Formula & Symmetry & System & Functional & Remark & Result \\
\hline
SrPdPt$_{2}$Ga$_{2}$ & P$\bar{3}$m1 & - & DFT-r2SCAN & - & main component V$_{zz}$ of the EFG tensor at Sr -4.92 ×10²¹ V/m²; η of the EFG at Sr 0.00; abs(C$_{Q}$) for Sr 36.3 MHz; highest NQR transition frequency for Sr 6.05 MHz; η of the EFG at Pd 0.00 \\
CaLaMnNbO$_{6}$ & Pc & - & r²SCAN+U & - & antiferromagnetic ordering temperature 9.7 K; T$_{MF}$ 16 K; Curie-Weiss temperature θ$_{CW}$ -38 K \\
Ba$_{2}$Cu$_{6}$P$_{5}$ & I4/mmm & - & DFT-r2SCAN & - & optical reflectivity R at 450 nm 21 %; optical reflectivity R at 550 nm 28 %; optical reflectivity R at 633 nm 38 %; optical reflectivity R at 650 nm 38 % \\
Ge3Si & C2 & Al substituting for Si (next to 3 Ge and 1 Si), 1 in 6 & DFT-PBEsol & - & substitution energy 0.44 eV \\
LaCuTeS & P2$_{1}$/c & - & DFT-HSE06 & - & calculated smallest valence-to-conduction band separation at the same k-point 1.04 eV; calculated band gap with SOC 0.84 eV \\
P63/mmc Ti2AlC(0001) on Fm-3m SnTe(111) & - & - & r²SCAN+rVV10 & this method failed a lab check: work of separation & ideal work of separation (W$_{sep}$) 2.74 J m-2 \\
SrCaPd$_{2}$Al$_{4}$ & Amm2 & - & DFT-r2SCAN & - & CIE L* 74; color coordinate a* 9; CIELAB b* (+ yellow, − blue) 0.00; CIELAB chroma C* 9 \\
CuAlP$_{2}$Se$_{6}$ & R3 & for T = 600 K & r²SCAN+rVV10 & - & median heat-carrier speed in the most thermally conductive direction 1.6 km s⁻¹; median heat-carrier lifetime in the most thermally conductive direction 5.2 ps \\